Within r2SCAN+U, YFeIrO6 [P-31c] is found to have a field gradient Vzz (Y) of 6.12 ×10²¹ V/m², a field gradient's asymmetry (Y) of 0.00, a field gradient Vzz (Fe) of 1.80 ×10²¹ V/m², a field gradient's asymmetry (Fe) of 0.00, a field gradient Vzz (O) of 9.16 ×10²¹ V/m² and a field gradient's asymmetry (O) of 0.45. Within r2SCAN+U+rVV10, KNaCo2Cl6 [C2/c] is found to have a field gradient Vzz (K) of 1.33 ×10²¹ V/m², a field gradient's asymmetry (K) of 0.46, a quadrupole coupling size (K) of 1.94 MHz, a highest NQR line (K) of 1.00 MHz, a field gradient Vzz (Na) of -1.08 ×10²¹ V/m² and a field gradient's asymmetry (Na) of 0.20. Zr4Co3Ru [Pmmm] was studied in DFT-r2SCAN, where its field gradient Vzz (Ru) equals -1.50 ×10²¹ V/m², its field gradient's asymmetry (Ru) equals 0.43, its quadrupole coupling size (Ru) equals 16.7 MHz and its highest NQR line (Ru) equals 4.85 MHz. Within DFT-r2SCAN, FrPbSn [P4/nmm] is found to have a field gradient Vzz (Fr) of -2.00 ×10²¹ V/m², a field gradient's asymmetry (Fr) of 0.00, a field gradient Vzz (Pb) of -14.0 ×10²¹ V/m², a field gradient's asymmetry (Pb) of 0.00, a field gradient Vzz (Sn) of -10.4 ×10²¹ V/m² and a field gradient's asymmetry (Sn) of 0.00. ThWO4(TeO3) [P2_1/c] was studied in DFT-r2SCAN, where its field gradient Vzz (Th) equals 28.2 ×10²¹ V/m², its field gradient's asymmetry (Th) equals 0.82, its quadrupole coupling size (Th) equals 2119 MHz, its highest NQR line (Th) equals 577 MHz, its field gradient Vzz (W) equals 28.6 ×10²¹ V/m² and its field gradient's asymmetry (W) equals 0.08. Within r2SCAN+rVV10, orthorhombic lead dibromide is found to have a field gradient Vzz (Pb) of 4.71 ×10²¹ V/m² and a field gradient's asymmetry (Pb) of 0.80. CaV2B6 [Immm] was studied in DFT-r2SCAN, where its field gradient Vzz (Ca) equals -1.69 ×10²¹ V/m², its field gradient's asymmetry (Ca) equals 0.18, its quadrupole coupling size (Ca) equals 1.66 MHz, its highest NQR line (Ca) equals 0.355 MHz, its field gradient Vzz (V) equals 1.63 ×10²¹ V/m² and its field gradient's asymmetry (V) equals 0.86. Within r2SCAN+rVV10, Al2S2IBr [Cm] is found to have a field gradient Vzz (I) of 52.5 ×10²¹ V/m², a field gradient's asymmetry (I) of 0.34, a quadrupole coupling size (I) of 874 MHz, a highest NQR line (I) of 257 MHz, a field gradient Vzz (Br) of 31.9 ×10²¹ V/m² and a field gradient's asymmetry (Br) of 0.20. Within DFT-r2SCAN, TaNbB3 [Cmcm] is found to have a field gradient Vzz (Ta) of 4.77 ×10²¹ V/m², a field gradient's asymmetry (Ta) of 0.91, a quadrupole coupling size (Ta) of 366 MHz, a highest NQR line (Ta) of 71.5 MHz, a field gradient Vzz (Nb) of 4.53 ×10²¹ V/m² and a field gradient's asymmetry (Nb) of 0.34. Within DFT-r2SCAN, Cu4NiSi2S7 [P1] is found to have a field gradient Vzz (Ni) of -6.45 ×10²¹ V/m², a field gradient's asymmetry (Ni) of 0.88, a quadrupole coupling size (Ni) of 25.3 MHz and a highest NQR line (Ni) of 14.2 MHz. Within DFT-r2SCAN, MgCdO2 [R-3m] is found to have a field gradient Vzz (Mg) of 0.56 ×10²¹ V/m², a field gradient's asymmetry (Mg) of 0.00, a quadrupole coupling size (Mg) of 2.69 MHz, a highest NQR line (Mg) of 0.808 MHz, a field gradient Vzz (Cd) of -4.52 ×10²¹ V/m² and a field gradient's asymmetry (Cd) of 0.00. K3NdAs2S8 [C2/c] was studied in r2SCAN+rVV10, where its field gradient Vzz (As) equals -4.31 ×10²¹ V/m², its field gradient's asymmetry (As) equals 0.21, its quadrupole coupling size (As) equals 32.4 MHz and its highest NQR line (As) equals 16.3 MHz.